Calculations on D022 TiAl<sub>3</sub> (space group I4/mmm, tetragonal) with EAM (force field) (remark: doubtful: it relaxed to a cell whose proportions differ from the given one's by over 8%) yield a cell volume (8 atoms) of 136.6 Å³ and a volume per atom of 17.08 Å³.
With DFT (PBE), we obtain for Mn<sub>2</sub>CoRhP<sub>2</sub> (space group P2<sub>1</sub>/m, monoclinic) a volume of the unit cell of 147.2 Å³ and a number of formula units Z of 2.
With DFT (PBEsol), we obtain for TaMoC (space group P-3m1, trigonal) a cell volume of 77.40 Å³ and a number of formula units Z of 2.
Calculations on MnCo<sub>3</sub>Al<sub>2</sub> (space group P-3m1, trigonal) with DFT (r2SCAN) yield a unit-cell volume of 136.9 Å³ and a number of formula units Z of 2.
Calculations on SrNi<sub>2</sub>In<sub>2</sub> (space group I4/mmm, tetragonal) with DFT (LDA) yield a volume of the unit cell of 195.7 Å³ and a number of atoms in the cell of 10.
With r2SCAN+U, we obtain for Li<sub>3</sub>Co<sub>2</sub>(PO<sub>4</sub>)(P<sub>2</sub>O<sub>7</sub>) (space group P1, triclinic) a volume of the conventional unit cell of 209.8 Å³, a number of formula units Z of 1 and a volume per atom of 11.04 Å³.
With DFT (r2SCAN), we obtain for LiBC (space group P6<sub>3</sub>/mmc, hexagonal) a conventional cell volume (Z = 2) of 45.59 Å³.
With DFT (r2SCAN), we obtain for CaPb<sub>4</sub>Se<sub>5</sub> (space group I4/m, tetragonal) a cell volume (Z = 2) of 578.9 Å³.
Calculations on cristobalite-type BPO<sub>4</sub> (space group I-4, tetragonal) with r2SCAN+rVV10 yield a volume of the unit cell (Z = 2) of 123.4 Å³.
With r2SCAN+rVV10, we obtain for PuSI (space group Pmmn, orthorhombic) a unit cell volume of 215.0 Å³ and a number of formula units Z of 2.
Calculations on Ge<sub>2</sub>BiSb<sub>3</sub>Te<sub>8</sub> (space group Cm, monoclinic) with PET-OMat-S (machine-learned potential) yield a cell volume V of 969.3 Å³, a number of formula units Z of 2 and a volume per atom of 34.62 Å³.
Calculations on MgPt<sub>2</sub>Ni (space group C2/m, monoclinic) with MACE-MPA-0 (machine-learned potential) yield a unit cell volume (Z = 2) of 115.3 Å³.
With DFT (r2SCAN), we obtain for V<sub>2</sub>AlC (space group R-3m, rhombohedral) a cell volume V (hexagonal axes) of 144.9 Å³ and a number of atoms in the cell of 12.
Calculations on IrCuAl2 (space group P-6m2) with MACE-MPA-0 (machine-learned potential) yield a volume of the conventional unit cell of 55.91 Å³, a number of atoms in the cell of 4 and a volume per atom of 13.98 Å³.
Calculations on ordered PbHf<sub>0.5</sub>Ti<sub>0.5</sub>O<sub>3</sub> (space group Amm2, orthorhombic) with AM05 (remark: doubtful) yield a volume of the conventional unit cell (20 atoms) of 265.6 Å³.
Calculations on KCuFeF<sub>6</sub> (space group Cc, monoclinic) with hybrid DFT (HSE06) yield a volume of the unit cell (Z = 4) of 568.4 Å³ and a volume per atom of 15.79 Å³.
With MS0, we obtain for Sn<sub>4</sub>GaS<sub>8</sub> (space group F-43m, cubic) a unit cell volume (52 atoms) of 1240 Å³ and a volume per atom of 23.84 Å³.
With DFT (r2SCAN), we obtain for Rb<sub>2</sub>K<sub>2</sub>ZrPo<sub>4</sub> (space group C2/c, monoclinic) a unit cell volume (Z = 4) of 1711 Å³.
Calculations on HfCoPtSi2 (space group Cmme) with DFT (r2SCAN) yield a unit-cell volume (20 atoms) of 290.7 Å³.
With DFT (r2SCAN), we obtain for Sc<sub>2</sub>SeS (space group R3m, rhombohedral) a volume of the conventional unit cell (hexagonal axes) of 228.1 Å³ and a number of formula units Z of 3.
Calculations on Ca<sub>3</sub>Ag<sub>2</sub>In (space group P4/mmm, tetragonal) with DFT (LDA) yield a unit cell volume (Z = 1) of 143.2 Å³ and a volume per atom of 23.86 Å³.
Calculations on TiSn (space group P6<sub>3</sub>/mmc, hexagonal) with DFT (PBEsol) yield a unit-cell volume of 85.78 Å³ and a number of formula units Z of 2.
Calculations on Cs<sub>2</sub>Na<sub>2</sub>MgZnO<sub>4</sub> (space group C2, monoclinic) with DFT (LDA) yield a unit cell volume of 317.6 Å³ and a number of formula units Z of 2.
Calculations on BaRuIrAs<sub>2</sub> (space group I-4m2, tetragonal) with DFT (r2SCAN) yield a conventional cell volume of 215.8 Å³, a number of formula units Z of 2 and a volume per atom of 21.58 Å³.